## Mn11Nb4V3 (11-22) (P-3m1, trigonal)
r2SCAN meta-GGA results
surface energy: 2.2 J/m2

## C14H8Br6 (P-1, triclinic)
r2SCAN+rVV10 results
average volume of carbon atoms by Bader partitioning: 9.3 Å3
average volume of hydrogen atoms by Bader partitioning: 5.9 Å3
average volume of bromine atoms by Bader partitioning: 35.6 Å3

## K2ZnSiO4 (Pca21)
r2SCAN meta-GGA results
elastic stiffness C11: 117 GPa
elastic stiffness C12: 27.2 GPa
elastic stiffness C13: 61.1 GPa
elastic stiffness C22: 112 GPa
elastic stiffness C23: 59.9 GPa
elastic stiffness C33: 105 GPa

## CrHf2Mo3 (R-3m, rhombohedral)
r2SCAN meta-GGA results
Mo quadrupolar coupling constant CQ (absolute value): 2.01 MHz
highest NQR transition frequency for Mo: 0.543 MHz
main component Vzz of the EFG tensor at Cr: -1.56 ×10²¹ V/m²
ηQ(Cr): 0.00
Cr quadrupolar coupling constant CQ (absolute value): 5.65 MHz
highest NQR transition frequency for Cr: 2.82 MHz

## Mg4RbSb3 (P4/mmm, tetragonal), neutral Cu in an interstitial position (Cu_i), 32-atom supercell
HSE06 hybrid DFT results
computed max. energy gap near EF: 0.547 eV
computed E_LUMO − E_HOMO: 0.000 eV

## MgAl2Nb4O10 (Pnnm), temperature: 300
r2SCAN meta-GGA results
r2SCAN Boltzmann-transport lattice thermal conductivity κl along the best-conducting direction at room temperature: 56.83 W/m·K
mean κ_lat at room temperature with no phonon–isotope scattering (r2SCAN phonon BTE): 34.48 W/m·K
four-phonon contribution to the total scattering rate of heat-carrying phonons at room temperature (BTE, r2SCAN): 2.6 %
cutoff MFP giving half of the total lattice thermal conductivity at room temperature by the BTE with the r2SCAN meta-GGA: 52.5 nm
lattice thermal conductivity along the a axis at room temperature from the Boltzmann transport equation with r2SCAN: 39.88 W/m·K
κph(300 K) parallel to b from the Peierls–Boltzmann equation at the r²SCAN level: 5.66 W/m·K

## kesterite CZTS, r²SCAN-relaxed geometry
CAM-B3LYP results
computed VBM–CBM gap: 4.0 eV

## GeKScTe3 (P21/m, monoclinic)
r2SCAN+rVV10 results
Ge 4p PDOS per atom integrated over occupied states: 2.3
Te 5s PDOS per atom integrated over occupied states: 1.8
mean energy of the filled tellurium 5s states measured from the valence band edge: -10.82 eV
Te 5p PDOS per atom integrated over occupied states: 4.6
mean energy of the filled tellurium 5p states measured from the valence band edge: -2.28 eV

## V2AlC (0001)/CaMgC2O6 (21-34) interface
r2SCAN+rVV10 results
remark: this method failed a lab check: work of separation
ideal work of separation: 1.87 J/m2

## ScZnGaAl (Pmmm)
DFT (PBEsol) results
lowest zone-center optical phonon frequency (negative if imaginary): 127.3 cm-1
electron-phonon interaction constant lambda: 0.221
mean free path le of conduction electrons at room temperature: 16.72 nm

## AgCl3Na2 (Immm, orthorhombic)
r2SCAN+rVV10 results
electron band mass: 0.39 m_e

## Nb6RhSb (Pm-3)
r2SCAN meta-GGA results
plasma energy ħω_p: 2.76 eV
Fermi-surface rms average of vF: 2.04 ×10⁵ m/s
resistivity–mean free path product (ρλ): 14.7 ×10⁻¹⁶ Ω m²
current spin polarization: -17 %

## N3YZn3 (P63/mmc, hexagonal)
r2SCAN meta-GGA results
percent a-axis strain at 1% volumetric strain: 0.31
linear strain along c (%) per 1% increase in volume: 0.37

## AgMnPd2 (P4/mmm, tetragonal)
r2SCAN meta-GGA results
Pd quadrupolar coupling constant CQ (absolute value): 74.3 MHz
highest NQR transition frequency for Pd: 21.2 MHz
main component Vzz of the EFG tensor at Ag: -3.18 ×10²¹ V/m²
ηQ(Ag): 0.00

## AuMg4Y5 (P4/mmm, tetragonal)
r2SCAN meta-GGA results
nearest-neighbour bond length d(Y–Au): 3.13 angstrom
nearest-neighbour bond length d(Y–Mg): 3.26 angstrom

## CeLi3S6U2 (C2/m, monoclinic)
r2SCAN meta-GGA results
magnetic moment per atom: 0.6 μB per atom

## La2OScY (P4/mmm, tetragonal)
r2SCAN+rVV10 results
spectral width of the hyperbolic regime: 0.00 eV
average interband ε₂ between 800 and 2500 nm: 37

## Hf2N2O (P1, triclinic)
r2SCAN meta-GGA results
computed lowest direct bandgap: 2.53 eV
computed SOC-corrected band gap: 2.42 eV

## Ca5Sb4 (Cmce, orthorhombic)
r2SCAN+rVV10 results
modulus of elasticity in shear: 21.2 GPa
Young's modulus (Y): 54.6 GPa
Poisson's ratio: 0.29
theoretical density: 4.19 g/cm3
bulk modulus: 42.4 GPa
elastic anisotropy index Aᵁ: 0.86

## Sc6As2P3S (C2/m)
r2SCAN meta-GGA results
average interband ε₂ between 800 and 2500 nm: 4.8

## amorphous aluminum-magnesium-oxygen (28.6 at.% Al, 14.3 at.% Mg and 57.1 at.% O), C at the O position (CO)
HSE06 hybrid DFT results
remark: this method missed its lab check; a learned potential made the glass
σ of the vertical level E − EV over sites, q = +2 → +1: 0.33 eV
σ of the vertical level E − EV over sites, q = +1 → +2: 0.44 eV
σ of the vertical level E − EV over sites, q = +1 → 0: 0.50 eV
σ of the vertical level E − EV over sites, q = 0 → +1: 0.47 eV
σ of the vertical level E − EV over sites, q = -1 → 0: 0.48 eV
σ of the vertical level E − EV over sites, q = -2 → -1: 0.16 eV

## B3Be4CsO9 (Pnma, orthorhombic)
r2SCAN+SOC results
valence-band spin splitting: 0.00 meV
VB spin-splitting coefficient α: 0.00 eV Å
spin-splitting energy ΔE (CB): 0.00 meV
k-linear conduction-band spin-splitting coefficient: 0.00 eV Å

## Ge2Pt5 (310) (C2/c, monoclinic)
DFT (PBEsol) results
surface energy: 1.6 J/m2

## Ga3Pt2 (P-3m1, trigonal)
r2SCAN meta-GGA results
elastic stiffness C11: 201 GPa
elastic stiffness C12: 115 GPa
elastic stiffness C13: 129 GPa
elastic stiffness C33: 224 GPa
elastic stiffness C44: 51.1 GPa
elastic stiffness C14: -3.8 GPa